Simulation summary

* MnFeGe2 (space group P4/mmm): r2SCAN meta-GGA total magnetic moment per formula unit 0.00 μB
* monoclinic Rb2VTeSe2 (space group C2/m): r2SCAN+rVV10 total magnetic moment per formula unit 0.00 μB
* hexagonal Fe2AsTe (space group P63/mmc): rev-vdW-DF2 (remark: another spin order may be lower) net moment 1.74 μB per formula unit
* tetragonal CaSnSe2 (space group P4/mmm): r2SCAN meta-GGA magnetic moment 0.00 μB per formula unit
* tetragonal NiPt2 (space group I4/mmm): LDA (VWN) net magnetic moment 1.25 μB/formula unit
* hexagonal MoBr3 (space group P-62m): r2SCAN+rVV10 total magnetic moment per formula unit 0.00 μB
* tetragonal Fe2Rh2N (space group P4/mmm): DFT (PBE) (remark: another spin order may be lower) total magnetic moment 6.50 μB per formula unit
* orthorhombic Ba3Au2Sn3 (space group Cmcm): r2SCAN meta-GGA net moment per formula unit 0.00 μB
* Sr2UAg2S5 (space group C2/m): HSE06 hybrid DFT (remark: another spin order may be lower) total spin moment 2.0 μB/formula unit
* Co2Ni3Al4 (space group P-31m): r2SCAN meta-GGA (remark: the magnetic order is undecided) net moment 0.28 μB/formula unit
* 2H-CuAlO2 (space group P63/mmc): r2SCAN+U net moment per formula unit 0.00 μB
* ZrVGe (space group I4/mmm): r2SCAN meta-GGA total magnetic moment 0.00 μB/formula unit
* Ti4SiC5 (space group I4/m): DFT (PBE) net moment 0.00 μB/formula unit
* Zr3Ni6Al2 (space group R-3m): r2SCAN meta-GGA magnetic moment 0.00 μB per formula unit
* rhombohedral SrEuO2 (space group R-3m): r2SCAN meta-GGA (remark: the magnetic order is undecided) total magnetic moment per formula unit 7.0 μB
* monoclinic Sc6GeSe5 (space group C2/m): DFT (PBEsol) magnetic moment per formula unit 0.00 μB